First-principles data

Crystal; Symmetry; Method; Width of hyperbolic range [eV]; Mean interband ε2 from 800 to 2500 nm
PdTeSe; Pmn21; DFT-r2SCAN; 0.00; 37
tetragonal Sr₂Pt₃InGa₄; P4̄m2; DFT-r2SCAN; 0.00; 33
tetragonal La₂Au₂Sn; P4/mbm; DFT-r2SCAN; 0.00; 33
tetragonal Mn₄FeRh₅; P4/mmm; DFT-r2SCAN; 0.00; 25
tetragonal BaAc₂Tl₃; P4/mmm; DFT-r2SCAN; 0.00; 34
orthorhombic TeSeBr; Cmcm; r2SCAN+rVV10; 3.36; 0.55
Ti4Nb4Mo; I4/mmm; DFT-r2SCAN; 0.00; 67
Hf2RhCu; P4/mmm; DFT-r2SCAN; 0.00; 33
orthorhombic BaAu₂In₂; Pnma; DFT-r2SCAN; 0.00; 43
tetragonal Ba₂MgGa₄Ge₃; P4̄m2; DFT-r2SCAN; 0.05; 33
orthorhombic CuAu₂Al₂; Pmmn; DFT-r2SCAN; 0.00; 27
monoclinic Sr₄Cu₂Zn₃; C2/m; DFT-r2SCAN; 0.00; 38
monoclinic Ca₂ZrTaN₄; P2/m; DFT-r2SCAN; 0.00; 1.3
Sn4SbAs5; I4/mmm; DFT-r2SCAN; 0.00; 24
tetragonal Sc₅PtGa₄; P4/mmm; DFT-r2SCAN; 0.00; 37
tetragonal Fe₃Co₂; I4/mmm; DFT-r2SCAN; 0.00; 17